Simulation summary

compound & symmetry & system & theory & remark & result \\
\hline
ordered CuIn0.5Al0.5Te2 & No. 121 & holes & HSE06 with spin–orbit coupling & - & Seebeck coefficient at 600 K and a carrier concentration of 1e+18 cm⁻³ 544 μV/K; Seebeck coefficient at 600 K and a carrier concentration of 1e+19 cm⁻³ 348 μV/K; Seebeck coefficient at 600 K and a carrier concentration of 1e+20 cm⁻³ 169 μV/K; Seebeck coefficient at 600 K and a carrier concentration of 1e+21 cm⁻³ 59 μV/K \\
Cd2PtAg & No. 123 & at the lattice parameters of Mg2PtAg & WC & doubtful & average Fermi velocity 8.545 10⁵ m/s \\
Pd5SnTe2 & No. 139 & biaxially strained by -1% in the (001) plane & DFT (LDA) & - & DOS near EF (about ±0.2 eV) 0.334 states/eV per atom \\
SrIn2SnO6 & No. 146 & - & DFT-r2SCAN & - & tin 5p occupation number per atom 0.9; DOS-weighted average of E − E_VBM over occupied Sn 5p states -3.09 eV; oxygen 2p occupation number per atom 5.0; DOS-weighted average of E − E_VBM over occupied O 2p states -1.68 eV \\
Sc4SnBiTe2 & No. 10 & - & r²SCAN+rVV10 & - & 5p-projected local density of states at the Fermi level per eV per tellurium atom 0.048 \\
TiPd2NiGe2 & P-4m2 & - & SevenNet-l3i5 (machine-learned potential) & - & volume 14.9 A^3/atom \\
ZrRhNiGa & No. 216 & - & RPA@r²SCAN & - & formation energy per atom -0.68 eV per atom \\
CoAs2Te2O10 & P-1 & - & r²SCAN+U & - & Co-site Vzz 9.39 ×10²¹ V/m²; ηQ(Co) 0.44; magnitude of CQ(Co) 95.4 MHz; highest-frequency Co NQR line 20.0 MHz; As-site Vzz -5.15 ×10²¹ V/m²; ηQ(As) 0.49 \\
Ti2Ga/ZnO(0001) Schottky contact & - & - & r²SCAN with HSE06 band edges & this method failed its lab check & barrier height ΦBn -1.00 eV; barrier height ΦBp 3.50 eV \\
ordered AgIn0.5Al0.5Se2 & No. 82 & - & strained cells' stresses (r²SCAN+rVV10) & - & longitudinal elastic modulus (AMSET input) 76 GPa \\
Rh6Sn5B2 & No. 189 & - & DFT-r2SCAN & - & density of states at the Fermi level with spin-orbit coupling 0.25 per eV per atom \\
TiVGe & No. 139 & under uniaxial strain of +0.5% in the [100] direction & DFT-r2SCAN & - & volume 15.0 A^3/atom \\
SmRu2CP & No. 63 & - & DFT-r2SCAN & - & volume 14.9 A^3/atom \\
MgPtP & No. 26 & - & DFT-r2SCAN & - & bare Drude plasma energy 2.57 eV; minimum unscreened plasma energy over polarizations 1.61 eV; lowest plasmon energy 17.06 eV; solar-weighted absorptance of an optically thick sample 57 %; fraction of daylight transmitted by a 10-nm-thick film 23 %; width of the hyperbolic frequency range 0.69 eV \\
Hf4CoGe & No. 97 & - & DFT-r2SCAN & - & formation energy per atom -0.41 eV per atom \\
C6H15NO4 & No. 5 & - & r²SCAN+rVV10 & - & nearest-neighbour H–O distance 0.99 Å; nearest-neighbour H–N distance 1.02 Å; nearest-neighbour C–H distance 1.09 Å; nearest-neighbour C–O distance 1.26 Å \\
NaUCl6 & C2/m & - & r²SCAN+rVV10 & - & magnitude of ms(U) with SOC 1.00 μ_B; total spin magnetic moment with spin-orbit coupling 0.93 μB per formula unit \\
ZrSn7O16 & No. 1 & - & rigid-ion Morse (force field) & doubtful: the reference from which the result counts may be unsound & ZrO2–SnO2 mixing energy (Pbca endmembers as reference) 6.807 meV per atom \\
BaLaO2 & No. 6 & - & DFT-r2SCAN & the magnetic order is undecided & maximum local moment m_max 0.10 μ_B; saturation magnetic polarisation Js 0.01 T; absolute value of the spin polarization at EF 19 % \\
Mg2Rh5GaB2 & P4/mbm & - & DFT-r2SCAN & - & high-frequency edge of the phonon DOS 654 1/cm; phonon band centre 251 1/cm; Debye temperature ΘD based on the mean phonon frequency ⟨ω⟩ 481 K; largest phonon DOS gap 41 1/cm; vibrational zero-point energy 46.6 meV per atom; specific heat capacity at constant volume cV (T = 298 K) 0.331 J/(g K) \\
Au6Ag2Zn3(100) slab & No. 12 & film 9.2 angstroms in thickness & DFT-r2SCAN & - & work function φ 4.59 eV \\
Mn3Zn5 & No. 65 & - & DFT-r2SCAN & - & elastic stiffness C11 128 GPa; elastic stiffness C12 55.5 GPa; elastic stiffness C13 95.7 GPa; elastic stiffness C22 149 GPa; elastic stiffness C23 69.1 GPa; elastic stiffness C33 106 GPa \\
ordered K1.5Na0.5US3 & No. 12 & - & r²SCAN+rVV10 & - & uranium site moment 1.94 μ_B \\
BiInSe & No. 62 & - & r²SCAN+rVV10 & - & magnetic moment 0.00 μB per atom \\
Ba2InGaS5 & No. 36 & - & r²SCAN+rVV10 shifted to the HSE06 gap & - & calculated absorption threshold measured from the band-gap energy 0.35 eV; photon energy hν at the 10 per micron onset of direct absorption 3.77 eV; coefficient of direct absorption for 589 nm light 0.00 per μm; theoretical maximum power conversion efficiency of a 0.5 μm thick solar cell from direct absorption 4.4 % \\
R3m GeTe(11-20) on P-3m1 CaMg2As2(10-11) & - & - & r²SCAN+rVV10 with HSE06 band edges & - & barrier height for electrons going from the substrate to the film -1.23 eV \\
MnAl2 & I41/amd & - & r²SCAN with spin–orbit coupling & - & MAE 0.022 meV per magnetic atom; hardness parameter κ 0.42; upper bound on (BH)_max 109 kJ/m³; spin magnetisation 0.77 T \\
P63mc InN(10-10) on a C2/c BiO2(100) substrate & - & - & r²SCAN+rVV10 & - & ideal work of separation (W_sep) 1.15 J/m2; shortest nearest-neighbor distance across the interface 2.12 Å; interfacial dipole 0.133 eV \\
W2MoRu & No. 225 & - & vdW-DF3-opt1 & - & volume 15.2 A^3/atom \\
Hf2GaC & No. 194 & - & PBEsol with spin–orbit coupling & - & temperature coefficient of resistance (TCR) at 300 K 0.37 % per K; 77 K resistivity 3.0 μΩ cm; resistivity of a 8 nm nanowire along the most favorable of the three axes at 300 K 23 μΩ cm; current-weighted electron mean free path at 300 K 11 nm; transport relaxation time τtr (Drude model, 300 K) 17 fs; electronic thermal conductivity LσT at 300 K (Wiedemann–Franz) 41 W/m-K \\
V6MnSi & No. 200 & - & r²SCAN with spin–orbit coupling & - & V orbital moment for magnetization along the a axis -0.005 μ_B \\
Ba4LaTa3O12 & No. 229 & - & DFT-r2SCAN & - & wavelength at the reflectance minimum 610 nm; reflectivity at the dip 1 % \\